First-principles data

Calculations on MnPdTe3 (space group Pm) with r2SCAN+rVV10 yield a magnetic moment per atom of 0.67 μB per atom.
With r2SCAN+U, we obtain for UCdCsI6 (space group P312, #149) a magnetic moment per atom of 0.33 μB per atom.
Calculations on Ga4FeY (space group P2_1/m, #11) with r²SCAN yield a magnetic moment per atom of 0.00 μB per atom.
With GGA-PBEsol, we obtain for a (100) slab of Pd3Co (space group I4/mmm, #139) (7.6 Å slab) a magnetic moment per atom of 0.80 μB per atom.